Calculations on C₁₁H₁₂O₂ (P1̄, no. 2) with r²SCAN+SOC yield a spin-orbit-induced spin splitting in the valence band of 0.00 meV, a valence-band spin-splitting strength α_v of 0.00 eV Å, a conduction-band spin splitting of 0.00 meV and a spin-splitting coefficient α_CB of 0.00 eV Å.

With AM05, we obtain for a Cd dopant on a Zn site in Zn₃Ga₅ (R3̄m, no. 166) (substitution level 1/12) a density of states within about 0.4 eV of the Fermi energy of 0.374 states/eV per atom.

Calculations on C₂₂H₁₂N₆NiS₄ (P1̄, no. 2) with r²SCAN+rVV10 yield a convex hull distance ΔE_hull of 278 meV atom⁻¹, a crystal binding energy relative to isolated atoms of 5.31 eV/atom and a volumetric mass density of 1.72 g/cm3.

Calculations on Zr2Pd4Pt (C2/m) with r2SCAN yield a partial DOS of Zr 4d states at E_F per eV and Zr atom of 0.56, a partial DOS of Pd 4d states at E_F per eV and Pd atom of 0.11 and a partial DOS of Pt 5d states at E_F per eV and Pt atom of 0.18.

With r²SCAN shifted to the HSE06 gap, we obtain for KAgHfF₆ (P312, no. 149) a n(0) of 1.44, an optical dielectric constant of 2.09, an index of refraction at 589 nm of 1.45, a long-wavelength refractive-index anisotropy of 0.020, a birefringence (λ = 589 nm) of 0.021 and an Abbe number V_d of 80.

Calculations on DyCo₁₂B₆ (R3̄m, no. 166) with r2SCAN (remark: 4f moments left out) yield a logarithmic derivative of the magnetic moment with respect to volume of 1.69 and a B of 221 GPa.

With r²SCAN+rVV10, we obtain for SrPbGeO₄ (P2₁2₁2₁, no. 19) a net spin moment of 0.0 μB per atom.

Calculations on a Ga-on-In antisite in In₃GaO₆ (Ia3̄, no. 206) (growth conditions giving the lowest defect formation energy) with r²SCAN with HSE06 band edges (remark: further charges may be stable) yield a formation energy (E_F = E_g/2) of 0.31 eV.

With r2SCAN, we obtain for the Mössbauer hyperfine parameters of 193Ir in NiIrSe₆ (P1̄, no. 2) a δ(Ir) relative to metallic Ir of -0.63 mm/s.

Calculations on Cu₂HgSiTe₂Se₂ (Fmm2, no. 42) with r²SCAN+rVV10 yield a mean on-site force constant Φ_ii of Cu of 66 N/m, a mean on-site force constant Φ_ii of Hg of 63 N/m, a mean on-site force constant Φ_ii of Si of 193 N/m, a mean on-site force constant Φ_ii of Te of 142 N/m and a mean on-site force constant Φ_ii of Se of 126 N/m.

With r²SCAN+rVV10, we obtain for CaPb₄Te₅ (I4/m, no. 87) a calculated band gap of 1.4 eV.

With r2SCAN, we obtain for amorphous Si–Al–Ti–O (28.2 at.% Si, 4.1 at.% Al, 1.7 at.% Ti and 66 at.% O) (remark: a learned potential made the glass) a calculated E_g including tail states of 3.826 eV.

With r²SCAN+SOC, we obtain for electron carriers in Ca₃Ga₃SbSi₂O₁₄ (P321, no. 150) a max. power factor/τ (T = 300 K) of 2.8 ×10¹⁰ W/(m K² s), a max. power factor/τ (T = 600 K) of 7.5 ×10¹⁰ W/(m K² s) and a max. power factor/τ (T = 900 K) of 13 ×10¹⁰ W/(m K² s).

With r2SCAN, we obtain for Sc₃InP (Pm3̄m, no. 221) a bulk elastic modulus of 76 GPa.

With r2SCAN, we obtain for Ti₆AlAs₂ (P6̄2m, no. 189) a single-crystal elastic constant C11 of 244 GPa, a single-crystal elastic constant C12 of 95.6 GPa, a single-crystal elastic constant C13 of 96.4 GPa, a single-crystal elastic constant C33 of 166 GPa and a single-crystal elastic constant C44 of 84.6 GPa.

Calculations on Rb₂UTaS₆ (R3̄m, no. 166) with r²SCAN+rVV10 yield a convex hull distance ΔE_hull of 44 meV atom⁻¹, a crystal binding energy relative to isolated atoms of 4.89 eV/atom, a volumetric mass density of 4.86 g/cm3 and an energy of formation including the spin-orbit interaction of -1.450 eV/atom.